r²SCAN+rVV10 predicts that orthorhombic Cd$_{2}$MgRbCsTe$_{4}$ [P2$_{1}$2$_{1}$2$_{1}$] has a magnetic moment of 0.00 Bohr magnetons per atom.